Within r2SCAN hyperfine tensors, 3C-SiC:NV⁻ (2.1% C-13, 2.4% Si-29) with one back Sn at an applied strain of (0, 0, +1)% is found to have a nuclear memories per centre of 0.559.